Simulation summary

Q: What does DFT-r2SCAN give for tetragonal Ca₂Sc₄As₃O₂ (space group No. 139)?
A: The stiffness matrix element C11 is 180 GPa, the stiffness matrix element C12 is 82.1 GPa, the stiffness matrix element C13 is 40.4 GPa, the stiffness matrix element C33 is 147 GPa, the stiffness matrix element C44 is 51.1 GPa and the stiffness matrix element C66 is 51.4 GPa.

Q: What does r²SCAN+D3(BJ) give for monoclinic In₂TaNbO₈ (space group No. 3)?
A: The wavenumber of the lowest-lying optical phonon at the Brillouin zone centre (negative if imaginary) is 115.8 cm^-1, the mean electronic dielectric constant ε∞ is 4.657 and the direction-averaged n(0) is 2.158.